DFT results

PET-MAD-S 1.6 (machine-learned potential) gives In2SeS (space group P2/m) (remark: doubtful: it relaxed to a cell whose proportions differ from the given one's by over 8%; without LO-TO splitting) a maximum zone-center phonon frequency (no LO-TO splitting) of 316 cm^-1.